First-principles data

tetragonal Nb<sub>3</sub>TaMo<sub>4</sub> (P4/mmm)
functional: MACE-MPA-0 (machine-learned potential)
unit cell volume: 135.3 Å³
number of formula units Z: 1
volume per atom: 16.92 Å³

cubic Ra<sub>2</sub>ScNpO<sub>6</sub> (Fm-3m)
functional: r2SCAN+U
unit-cell volume: 630.8 Å³
number of formula units Z: 4
volume per atom: 15.77 Å³

orthorhombic MgTa<sub>2</sub>N<sub>3</sub> (Immm)
functional: r²SCAN
cell volume V (Z = 2): 123.1 Å³
volume per atom: 10.26 Å³

AlB2-type hafnium diboride (P6/mmm)
functional: r²SCAN
cell volume (3 atoms): 29.57 Å³

tetragonal Zr<sub>6</sub>FeNi (I4/mmm)
functional: r²SCAN
cell volume V (Z = 2): 314.4 Å³

tetragonal SrCuAlN (P4/nmm)
functional: GGA-PBEsol
conventional cell volume: 134.5 Å³
number of formula units Z: 2

tetragonal CoNi<sub>3</sub> (I4/mmm)
functional: EAM (force field)
unit-cell volume: 87.70 Å³
number of formula units Z: 2

tetragonal LiNi<sub>2</sub>As<sub>2</sub> (I4/mmm)
functional: PET-OMat-S (machine-learned potential)
volume of the unit cell (Z = 2): 155.6 Å³